DFT results

With PET-OMat-S (machine-learned potential), we obtain for PdSe2 in Pa-3 a volume of the unit cell of 247.8 Å³, a number of formula units Z of 4 and a volume per atom of 20.65 Å³.
With r2SCAN+rVV10, we obtain for MoGa2 in Fddd a unit cell volume of 360.0 Å³ and a number of atoms in the cell of 24.
Calculations on magnesium orthostannate (Mg2SnO4) in P-3m1 with SevenNet-l3i5 (machine-learned potential) yield a unit cell volume of 174.8 Å³ and a number of formula units Z of 2.
Calculations on BiSr2SbO6 in C2/m with MACE-MPA-0 (machine-learned potential) yield a unit cell volume of 305.7 Å³ and a number of atoms in the cell of 20.
With r2SCAN+rVV10, we obtain for MoCrN2 in Pmm2 a unit cell volume of 36.24 Å³ and a number of atoms in the cell of 4.
With PET-OMAD-S (machine-learned potential), we obtain for Cd2Zn2SSe2Te in Amm2 a cell volume of 410.8 Å³ and a number of atoms in the cell of 16.
Calculations on TaTi2W4Al in P4/mmm with r²SCAN yield a unit cell volume (Z = 1) of 128.6 Å³.
With PBEsol, we obtain for cubic antiperovskite K3IO a unit cell volume (Z = 1) of 146.2 Å³ and a volume per atom of 29.25 Å³.
With r²SCAN, we obtain for Ru2VZr in P4/mmm a unit-cell volume of 61.79 Å³, a number of formula units Z of 1 and a volume per atom of 15.45 Å³.
With r²SCAN, we obtain for Ga2IrZr6 in P-62m a conventional cell volume of 184.5 Å³, a number of atoms in the cell of 9 and a volume per atom of 20.50 Å³.
With LDA, we obtain for 3R-niobium diselenide a cell volume (hexagonal axes) of 188.0 Å³, a number of formula units Z of 3 and a volume per atom of 20.89 Å³.
Calculations on Zn6Se4TeS in C222 with r²SCAN yield a unit-cell volume (24 atoms) of 553.7 Å³.
Calculations on Fe4Pt2NiPdB4 in Amm2 with PBE yield a unit cell volume (Z = 2) of 250.3 Å³.
With PBEsol, we obtain for AlIn4AsSb4 in Cm a volume of the conventional unit cell of 638.3 Å³ and a number of formula units Z of 2.
With PBE+D3(BJ), we obtain for ZnCd3Te4 in P-43m a volume of the conventional unit cell of 263.1 Å³ and a number of atoms in the cell of 8.
With PBEsol, we obtain for LiBa3 in Fm-3m a unit cell volume of 771.6 Å³ and a number of formula units Z of 4.
With r2SCAN0, we obtain for demicheleite-(Br) (bismuth sulfide bromide) a unit cell volume (Z = 4) of 343.4 Å³.
Calculations on Ba4Y3LuO10 in Cm with HSE06 yield a volume of the unit cell (Z = 2) of 659.9 Å³.
Calculations on FeSrSbO5 in Pbam with r²SCAN yield a unit-cell volume of 422.4 Å³ and a number of atoms in the cell of 32.
With r2SCAN+D4, we obtain for Al2Hg5I2Br6 in P-1 a unit cell volume (Z = 1) of 503.9 Å³.
With PBEsol, we obtain for CoIr2W in I4/mmm a conventional cell volume (8 atoms) of 108.3 Å³ and a volume per atom of 13.54 Å³.
With SevenNet-0+D3(BJ) (machine-learned potential), we obtain for AlGa4As3Sb2 in Imm2 a cell volume V of 499.2 Å³ and a number of formula units Z of 2.
Calculations on Ga5N2As3 in I-4m2 with r²SCAN yield a unit cell volume (20 atoms) of 348.7 Å³ and a volume per atom of 17.44 Å³.
With r²SCAN, we obtain for Cd3MgSe3Te in Pmm2 a volume of the conventional unit cell of 190.5 Å³ and a number of atoms in the cell of 8.
Calculations on Si2C3 in R3m with r2SCAN+rVV10 yield a unit cell volume (hexagonal axes) of 290.5 Å³ and a number of formula units Z of 6.
With r2SCAN+rVV10, we obtain for barium nitride (Ba3N2) in R-3c a cell volume (hexagonal axes, Z = 6) of 778.8 Å³.
Calculations on Hg2STe in P3m1 with Stillinger-Weber (force field) yield a unit cell volume of 116.1 Å³ and a number of formula units Z of 1.
Calculations on AuCsO2 in Cmcm with r2SCAN+rVV10 yield a conventional cell volume (16 atoms) of 376.3 Å³ and a volume per atom of 23.52 Å³.
Calculations on SnNbHfC in P6_3mc with r²SCAN yield a cell volume of 131.8 Å³ and a number of atoms in the cell of 8.
With PBEsol, we obtain for SrVF6 in Fm-3m a volume of the conventional unit cell of 608.8 Å³ and a number of atoms in the cell of 32.
Calculations on Ge2Si3 in P6_3/mmc with HSE06 yield a unit-cell volume of 184.2 Å³, a number of formula units Z of 2 and a volume per atom of 18.42 Å³.
With r²SCAN, we obtain for Ag3ScY4 in Pmmm a cell volume of 199.5 Å³ and a number of atoms in the cell of 8.